First-principles data

| compound | space group | functional | result |
|---|---|---|---|
| hexagonal CeAgGe | P63mc | r²SCAN | gap slope with pressure -9.1 meV/GPa; calculated gap slope with log volume 0.63 eV; calculated least direct gap slope with log volume -0.51 eV; log moment slope with log volume -0.06; hydrostatic bulk modulus 69.4 GPa |
| monoclinic Ca2Fe2N3 | C2/m | r²SCAN | gap slope with pressure -11.9 meV/GPa; calculated gap slope with log volume 1.35 eV; calculated least direct gap slope with log volume 0.36 eV; log moment slope with log volume 0.63; hydrostatic bulk modulus 113 GPa |
| monoclinic AgNb2PS10 | C2/c | r2SCAN+rVV10 | gap slope with pressure -69.6 meV/GPa; calculated gap slope with log volume 1.58 eV; calculated least direct gap slope with log volume 1.58 eV; hydrostatic bulk modulus 22.6 GPa |
| triclinic AgMg2WO6 | P1 | r²SCAN | gap slope with pressure -18.4 meV/GPa; calculated gap slope with log volume 2.36 eV; calculated least direct gap slope with log volume 2.36 eV; log moment slope with log volume 0.16; hydrostatic bulk modulus 128 GPa |
| rhombohedral Sr3Nb2O8 | R-3m | r²SCAN | gap slope with pressure 35.2 meV/GPa; calculated gap slope with log volume -2.72 eV; calculated least direct gap slope with log volume -2.71 eV; hydrostatic bulk modulus 77.2 GPa |
| triclinic NaFe2(SO3)2(OH)·H2O | P-1 | r2SCAN+U+rVV10 | gap slope with pressure -64.5 meV/GPa; calculated gap slope with log volume 2.80 eV; calculated least direct gap slope with log volume 0.79 eV; log moment slope with log volume 0.02; hydrostatic bulk modulus 43.4 GPa |
| YBiTe3 | R3m | r2SCAN+rVV10 | gap slope with pressure -83.5 meV/GPa; calculated gap slope with log volume 2.49 eV; calculated least direct gap slope with log volume 2.14 eV; hydrostatic bulk modulus 29.8 GPa |
| rhombohedral K3Ir2O6 | R-3 | r²SCAN | gap slope with pressure -27.1 meV/GPa; calculated gap slope with log volume 1.50 eV; calculated least direct gap slope with log volume 0.01 eV; log moment slope with log volume -0.17; hydrostatic bulk modulus 55.2 GPa |
| tetragonal SrGa2S4 (strontium thiogallate) | I422 | r²SCAN | gap slope with pressure -6.8 meV/GPa; calculated gap slope with log volume 0.25 eV; calculated least direct gap slope with log volume -0.20 eV; hydrostatic bulk modulus 37.4 GPa |
| VN2F4 | P2/m | r2SCAN+U+rVV10 | gap slope with pressure -38.3 meV/GPa; calculated gap slope with log volume 0.41 eV; calculated least direct gap slope with log volume 0.13 eV; log moment slope with log volume 0.02; hydrostatic bulk modulus 10.8 GPa |
| beta-potassium silanide | Pnma | r²SCAN | gap slope with pressure -202 meV/GPa; calculated gap slope with log volume 2.71 eV; calculated least direct gap slope with log volume 2.71 eV; hydrostatic bulk modulus 13.4 GPa |
| rhombohedral Sr6La2Al5Ta3O24 | R-3m | r²SCAN | gap slope with pressure 6.7 meV/GPa; calculated gap slope with log volume -1.29 eV; hydrostatic bulk modulus 192 GPa |